Simulation summary

[DFT (r2SCAN)] orthorhombic CaMg5Ga2 [#71]: Im ε_inter at ħω = 3 eV = 12, Im ε_inter at ħω = 5 eV = 2.3
[DFT (r2SCAN)] Ba4CaCu3O9 [Pm-3n]: asymmetry parameter η of the Cu EFG tensor = 0.16, magnitude of CQ(Cu) = 51.8 MHz, highest nuclear quadrupole resonance frequency of copper = 26.0 MHz
[DFT (r2SCAN)] Y2PSe [Pmmn]: ωp = 4.08 eV, rms Fermi velocity ⟨v_F²⟩^(1/2) = 7.31 ×10⁵ m/s, product of resistivity and mean free path = 22.6 ×10⁻¹⁶ Ω m², ħω_p,min = 2.83 eV, largest intraband plasma frequency = 5.09 eV, ρ0λ along the best axis = 15.5 ×10⁻¹⁶ Ω m²
[r2SCAN+rVV10] trigonal HfZr2Se6 [#164], temperature: 600 K: lattice thermal conductivity = 3.4 W/m-K, kL (no isotope scattering) = 3.4 W/m-K, lattice contribution to the thermal conductivity with 100 nm grains = 2.5 W/m-K, lattice thermal diffusivity αL = 2.1 mm²/s, volumetric heat capacity at constant volume = 1.61 MJ/(m³ K), heat-capacity-weighted mean anharmonic linewidth relative to frequency (%) = 5.0
[r2SCAN with HSE06 band edges] ternary skutterudite Rh2Ge3Se3 [R-3], Se vacancy, site 18f at 0.02 0.19 0.33, in the growth that favours it most: defect formation energy with EF halfway between the VBM and CBM = 2.53 eV
[hybrid DFT (HSE06)] γ0-lithium magnesium orthosilicate: computed bandgap = 6.67 eV
[hybrid DFT (HSE06)] orthorhombic CuPt3O6 [#65]: largest unsigned sphere-projected magnetic moment among copper sites = 0.78 Bohr magnetons, largest unsigned sphere-projected magnetic moment among oxygen sites = 0.11 Bohr magnetons
[DFT (r2SCAN)] rhombohedral SrLa2ZrO6 [#146]: average Bader volume of Sr = 16.6 Å3, average Bader volume of La = 19.7 Å3, average Bader volume of Zr = 10.5 Å3, average Bader volume of O = 15.6 Å3
[EV93] rhombohedral ScLiS2 [#160]: computed minimum direct band gap = 2.710 eV
[DFT (r2SCAN)] tetragonal ScCo4Ga3 [#123]: E_f = -0.28 eV per atom
[DFT (r2SCAN)] tetragonal Y5Sc4Pd4 [#87]: C16 = 3.0 GPa
[DFT (r2SCAN)] TmYAg2Se4 [Cmm2]: cell volume per atom = 24.1 Å^3/atom